Calculated properties

Formula & Symmetry & Case & Theory & Remark & Result \\
\hline
Zr$_{3}$Ir–6H-SiC (000-1) interface & - & - & DFT-r2SCAN & - & specific interface energy γ$_{i}$ 0.71 J/m2 \\
rhombohedral Ga$_{2}$Zn$_{2}$O$_{5}$ & R3m, No. 160 & (10-10) plane strained biaxially by +3%, remaining dimensions unchanged & DFT-PBEsol & - & mean biaxial stress (tension positive) 9.929 GPa \\
tetragonal AgPN$_{2}$ & I-42d, No. 122 & - & DFT-r2SCAN & - & Fröhlich α (electrons) 0.848; electron polaron binding energy 72 meV; polaronic electron mass 0.56 m₀; hole Fröhlich parameter α$_{h}$ 1.48; hole-polaron binding energy E$_{b}$ 127 meV; polaron-renormalized hole effective mass 1.9 m₀ \\
Au3Sn2Sb2 & C2/m & - & r2SCAN+rVV10 & - & gold 5d density of states at the Fermi energy per eV per gold atom 0.097; tin 5s density of states at the Fermi energy per eV per tin atom 0.072; tin 5p density of states at the Fermi energy per eV per tin atom 0.45; antimony 5s density of states at the Fermi energy per eV per antimony atom 0.058; antimony 5p density of states at the Fermi energy per eV per antimony atom 0.46 \\
TaTiSi4 & P2/c & 2 + 2 superlattice & DFT-PBEsol & - & θ$_{D}$ from elastic constants 597.0 K \\
trigonal MoInMnF$_{6}$ & P-31c, No. 163 & - & r2SCAN+U & - & valence-band hole effective mass within the ab plane 3.0 m₀; c-axis hole mass m$_{h}$,c 4.0 m₀ \\
orthorhombic In$_{5}$Sr$_{3}$ & Cmcm, No. 63 & free holes & r2SCAN+SOC & The undoped crystal's own electrons and holes change the coefficient by 10 μV/K or more up to 10²¹ per cm³ at 300 K, up to 10²¹ at 600 K and up to 10²¹ at 900 K, and the second set's often at heavier doping and lower temperature too. Those values hang on the overlap, and on giving electrons and holes the same relaxation time. r2SCAN can close a real gap. HSE06 gives these bands no gap & maximum PF/τ at room temperature 0.39 ×10¹⁰ W/(m K² s); maximum PF/τ at 600 K 2.1 ×10¹⁰ W/(m K² s); maximum PF/τ at 900 K 5.1 ×10¹⁰ W/(m K² s) \\
I-42d MgGeP2(001) on I-42d MgGeAs2(001), fit 4 & - & - & r2SCAN+rVV10 & - & work of separation W$_{sep}$ 2.49 J/m2; minimum film–substrate interatomic distance 2.34 Å \\
Lu3SCl7 & P3m1 & - & r2SCAN+rVV10 & - & 5d-projected electron count per Lu site in the occupied bands 1.7; 4f-projected electron count per Lu site in the occupied bands 14; VBM-referenced center of mass of the occupied Lu 4f partial DOS -3.13 eV; 3p-projected electron count per S site in the occupied bands 4.6; VBM-referenced center of mass of the occupied S 3p partial DOS -0.60 eV; 3p-projected electron count per Cl site in the occupied bands 5.4 \\
orthorhombic Y$_{7}$AsS$_{5}$ & Cmcm, No. 63 & - & DFT-r2SCAN & - & average atomic basin volume of yttrium from Bader analysis 17.2 Å³; average atomic basin volume of arsenic from Bader analysis 35.4 Å³; average atomic basin volume of sulfur from Bader analysis 27.0 Å³ \\
Sc4P3 & R-3m & - & DFT-r2SCAN & - & atomic volume 20.3 Å^3/atom \\
hexagonal FeZr$_{3}$Sc$_{3}$Te$_{2}$ & P-62m, No. 189 & - & DFT-r2SCAN & - & d ln M/d ln V 2.87; bulk modulus 80.8 GPa \\
hexagonal Na$_{2}$CO$_{3}$ & P6$_{3}$/mmc, No. 194 & - & AM05 & - & calculated minimum direct energy gap 3.349 eV \\
tetragonal Ni$_{2}$La & I4$_{1}$/amd, No. 141 & - & DFT-r2SCAN & - & magnetization M 0.07 μ_B/atom \\
trigonal Al$_{2}$PrSi$_{2}$ & P-3m1, No. 164 & - & DFT-r2SCAN & - & L* (CIELAB colour) 73; a* 0.00; CIE 1976 b* coordinate -4; CIELAB chroma C* 4 \\
trigonal Sn$_{2}$Pb$_{4}$Se$_{5}$Te & P3m1, No. 156 & under an applied pressure of 4 GPa & DFT-PBEsol & - & atomic volume 26.6 Å^3/atom \\